According to PBEsol, trigonal Ga3InP3Sb (No. 156) (under biaxial strain of -0.8% in the (11-20) plane) has an energy relative to the unstrained cell of 1.191 meV/atom and a mean in-plane stress, positive in tension of -1.042 GPa.
According to MACE-MPA-0+D3(BJ) (machine-learned potential), orthorhombic MnK2S2 (No. 72) (+0.75% uniaxial deformation along [100]) has an energy relative to the unstrained cell of 0.090 meV/atom and a uniaxial stress, positive in tension of 0.145 GPa.
At the PET-OMAD-S (machine-learned potential) level, rhombohedral Cd3HgSe2Te2 (No. 160) (under biaxial strain of -1% in the (10-10) plane) shows an energy relative to the unstrained cell of 1.233 meV/atom and a mean in-plane stress, positive in tension of -0.619 GPa.
According to r2SCAN, tetragonal GaHg2AgS4 (No. 121) (under biaxial strain of +2% in the (001) plane) has an energy relative to the unstrained cell of 2.736 meV/atom and a mean in-plane stress, positive in tension of 0.917 GPa.
According to SG4, In2GeTe (I-42d) (+1.6% biaxial strain in the (001) plane, other dimensions held) has an energy relative to the unstrained cell of 4.276 meV/atom and a mean in-plane stress, positive in tension of 1.371 GPa.
At the r2SCAN level, tetragonal AlIn2N3 (No. 119) (under biaxial strain of +1.5% in the (001) plane) shows an energy relative to the unstrained cell of 3.196 meV/atom and a mean in-plane stress, positive in tension of 2.556 GPa.
At the r2SCAN level, rhombohedral SnPb3Se3Te (No. 160) (under biaxial strain of -2% in the (0001) plane) shows an energy relative to the unstrained cell of 5.145 meV/atom and a mean in-plane stress, positive in tension of -1.411 GPa.
According to LDA, monoclinic potassium sulfhydrate (No. 11) (under biaxial strain of -1.2% in the (001) plane) (remark: doubtful: it relaxed to a cell whose proportions differ from the given one's by over 8%) has an energy relative to the unstrained cell of 1.032 meV/atom and a mean in-plane stress, positive in tension of -0.690 GPa.
According to MS0, trigonal Cd3SnSTe3 (No. 156) (under biaxial strain of -0.8% in the (11-20) plane) has an energy relative to the unstrained cell of 0.656 meV/atom and a mean in-plane stress, positive in tension of -0.432 GPa.
At the MACE-MPA-0 (machine-learned potential) level, tetragonal Fe2YGeSi (No. 107) (under biaxial strain of +1.5% in the (001) plane) shows an energy relative to the unstrained cell of 2.765 meV/atom and a mean in-plane stress, positive in tension of 1.938 GPa.
According to PET-OMat-S (machine-learned potential), hexagonal YSH (No. 187) (under biaxial strain of +1.6% in the (11-20) plane, other dimensions fixed) has an energy relative to the unstrained cell of 4.932 meV/atom and a mean in-plane stress, positive in tension of 3.156 GPa.
At the r2SCAN level, trigonal Al2SrC2 (No. 164) (under biaxial strain of -0.5% in the (0001) plane) shows an energy relative to the unstrained cell of 0.718 meV/atom and a mean in-plane stress, positive in tension of -1.556 GPa.
According to r2SCAN, triclinic Tl4Ag4S6TeSe (No. 1) (+2.4% uniaxial deformation along [001]) has an energy relative to the unstrained cell of 1.775 meV/atom and a uniaxial stress, positive in tension of 0.883 GPa.
According to PET-OMat-S (machine-learned potential), tetragonal ZnFeY2C (No. 123) (+2.4% uniaxial deformation along [110]) has an energy relative to the unstrained cell of 3.098 meV/atom and a uniaxial stress, positive in tension of 2.273 GPa.
According to PET-OMat-S (machine-learned potential), Y6AlGaN2 (Fm-3m) (+2.25% shear strain between [110] and [001]) has an energy relative to the unstrained cell of 2.168 meV/atom and a shear stress of 1.431 GPa.
At the MACE-MPA-0 (machine-learned potential) level, hexagonal MoFe2 (No. 194) (under biaxial strain of +1.5% in the (11-20) plane) shows an energy relative to the unstrained cell of 6.416 meV/atom and a mean in-plane stress, positive in tension of 5.370 GPa.
According to PET-OMAD-S+D3(BJ) (machine-learned potential), rhombohedral BaSeSO6 (No. 146) (under biaxial strain of +1.6% in the (0001) plane) has an energy relative to the unstrained cell of 2.226 meV/atom and a mean in-plane stress, positive in tension of 0.980 GPa.
According to PBEsol, orthorhombic Ti2CaBaO6 (No. 25) (under biaxial strain of -1.2% in the (100) plane) has an energy relative to the unstrained cell of 2.716 meV/atom and a mean in-plane stress, positive in tension of -3.178 GPa.
At the vdW-DF level, Ruddlesden-Popper Ba2ZrO4 (I4/mmm) (+2% uniaxial strain along [100], other dimensions held) shows an energy relative to the unstrained cell of 4.128 meV/atom and a uniaxial stress, positive in tension of 3.571 GPa.
According to PBEsol, CeNF (R-3m) (+5.4% shear strain between [1-100] and [0001]) has an energy relative to the unstrained cell of 8.813 meV/atom and a shear stress of 3.700 GPa.
According to rVV10, CdI2-type GeI2 (P-3m1) (-0.75% biaxial strain in the (0001) plane) has an energy relative to the unstrained cell of 0.577 meV/atom and a mean in-plane stress, positive in tension of -0.343 GPa.
At the r2SCAN level, BaAgP (P-6m2) (-4.5% uniaxial strain along [0001]) shows an energy relative to the unstrained cell of 15.28 meV/atom and a uniaxial stress, positive in tension of -4.052 GPa.
At the PBEsol level, MgCdSeTe (R3m) (+2% biaxial strain in the (10-10) plane) shows an energy relative to the unstrained cell of 4.359 meV/atom and a mean in-plane stress, positive in tension of 1.205 GPa.
At the PET-MAD-S 1.6 (machine-learned potential) level, ε-iron monosilicide (No. 198) (under biaxial strain of -4.5% in the (110) plane) shows an energy relative to the unstrained cell of 65.39 meV/atom and a mean in-plane stress, positive in tension of -23.00 GPa.
According to rVV10, orthorhombic TiBrI2 (No. 40) (+3% axial strain along [010] at fixed cross-section) (remark: doubtful) has an energy relative to the unstrained cell of 2.317 meV/atom and a uniaxial stress, positive in tension of 0.673 GPa.
According to r2SCAN+rVV10, rhombohedral Cr2SrKRbO8 (No. 160) (under biaxial strain of +4.5% in the (0001) plane, other dimensions fixed) has an energy relative to the unstrained cell of 17.86 meV/atom and a mean in-plane stress, positive in tension of 3.762 GPa.
According to rev-vdW-DF2, monoclinic Zn2Cd3Se3STe (No. 8) (+2% uniaxial deformation along [010]) has an energy relative to the unstrained cell of 1.579 meV/atom and a uniaxial stress, positive in tension of 0.927 GPa.
According to PBEsol+D3, orthorhombic Hg4MgSTe4 (No. 44) (-3% uniaxial deformation along [001]) has an energy relative to the unstrained cell of 1.159 meV/atom and a uniaxial stress, positive in tension of -0.396 GPa.
According to SG4, tetragonal ordered Mg0.5Cd0.5Te (No. 115) (under biaxial strain of +2.4% in the (001) plane, other dimensions fixed) has an energy relative to the unstrained cell of 9.038 meV/atom and a mean in-plane stress, positive in tension of 1.797 GPa.
At the PET-OMat-S (machine-learned potential) level, Ba3CoNb2O9 (P-3m1) (+4.5% shear strain between [0001] and [11-20]) shows an energy relative to the unstrained cell of 4.735 meV/atom and a shear stress of 2.409 GPa.
According to PET-OMat-S (machine-learned potential), orthorhombic ZnPd4La (No. 65) (under biaxial strain of -3% in the (100) plane) has an energy relative to the unstrained cell of 21.27 meV/atom and a mean in-plane stress, positive in tension of -6.255 GPa.
According to PET-OMat-S (machine-learned potential), monoclinic Pt8Co2Mn (No. 12) (under biaxial strain of -2% in the (100) plane) has an energy relative to the unstrained cell of 9.518 meV/atom and a mean in-plane stress, positive in tension of -5.391 GPa.